DFT results

Compound, Symmetry, Functional, Remark, Result
fcc Pd, -, BEEF-vdW, -, cell volume V (4 atoms) 63.07 Å³
HfTiC2, C2/m, PET-OMAD-S (machine-learned potential), -, conventional cell volume 178.1 Å³; number of formula units Z 4; volume per atom 11.13 Å³
Zr3Sn, Pm-3m, LDA, -, conventional cell volume 83.75 Å³; number of atoms in the cell 4; volume per atom 20.94 Å³
ZrTiVN, P-6m2, PBEsol, -, unit-cell volume (8 atoms) 111.5 Å³
In4GaP4As, Cm, PBEsol, -, conventional cell volume 495.2 Å³; number of formula units Z 2; volume per atom 24.76 Å³
Rb4P2Se9, C2/c, r²SCAN+rVV10, -, cell volume V 1918 Å³; number of formula units Z 4
21R-SiC, -, PET-MAD-S 1.6+D3(BJ) (machine-learned potential), -, "cell volume (hexagonal axes, Z = 21) 430.1 Å³"
SrCaGaSbO6, R3, r2SCAN, -, "volume of the unit cell (hexagonal axes, Z = 3) 356.1 Å³; volume per atom 11.87 Å³"
ordered Al0.25In0.125Ga0.625As0.875Sb0.125, Pm, r2SCAN, -, volume of the unit cell 387.9 Å³; number of atoms in the cell 16
C15 LaPt2, Fd-3m, r2SCAN, -, conventional cell volume 478.8 Å³; number of atoms in the cell 24
SnHgSeTe, Pmm2, rSCAN, -, cell volume 116.9 Å³; number of formula units Z 1
Hf4ZrN5, I4/mmm, r2SCAN, -, volume of the unit cell 232.0 Å³; number of formula units Z 2
Cs2SiCl5F, I4mm, SevenNet-l3i5 (machine-learned potential), -, cell volume V 555.5 Å³; number of formula units Z 2
rock-salt NaH, -, HSEsol, -, cell volume V 109.1 Å³; number of atoms in the cell 8; volume per atom 13.64 Å³
L12 YPd3, Pm-3m, SCAN, -, unit cell volume 67.92 Å³; number of formula units Z 1
BiInO4, Cmmm, r2SCAN, -, unit cell volume (12 atoms) 160.3 Å³
KCoClF3, P4bm, r²SCAN+rVV10, -, unit cell volume (Z = 2) 177.5 Å³
Cu2BeGeTe4, I-4, HSE06+D3, -, unit cell volume (Z = 2) 390.4 Å³
AlO, Imm2, CHGNet 0.3.0 (machine-learned potential), doubtful: it relaxed to a cell whose proportions differ from the given one's by over 8%, volume of the unit cell 120.3 Å³; number of atoms in the cell 8
La2BiSb, P4/mmm, PBEsol, -, cell volume 137.4 Å³; number of atoms in the cell 4; volume per atom 34.35 Å³
Sc2GaAlN4, P4/mmm, r²SCAN+SOC, -, cell volume (8 atoms) 82.59 Å³
B2 RuAl, Pm-3m, B3LYP, -, conventional cell volume (Z = 1) 27.04 Å³
Sr2Bi2S7, Imma, PET-OMat-S (machine-learned potential), -, unit cell volume 1184 Å³; number of atoms in the cell 44
YSO, P1, BLYP, -, volume of the conventional unit cell (12 atoms) 231.1 Å³
LaCI, C2/m, r²SCAN+rVV10, -, cell volume 340.6 Å³; number of formula units Z 4
KBiPb2O6, I-42m, LDA+U, -, unit cell volume (Z = 2) 284.9 Å³
BaPt4Ga, F-43m, MS-PBEl, -, volume of the conventional unit cell (Z = 4) 453.1 Å³
AuBiTe2, R-3m, PET-MAD-S 1.6 (machine-learned potential), -, "unit-cell volume (hexagonal axes, Z = 3) 344.4 Å³"
TeO3, R-3c, LDA, -, "volume of the conventional unit cell (hexagonal axes, 24 atoms) 266.2 Å³"
LuSeH, P-6m2, PBEsol, -, unit cell volume 44.89 Å³; number of atoms in the cell 3
CdHgSe2, P-4m2, LDA, -, unit cell volume 110.0 Å³; number of formula units Z 1
Ag3GaTe4, I-42m, PBEsol, -, cell volume V 476.3 Å³; number of atoms in the cell 16; volume per atom 29.77 Å³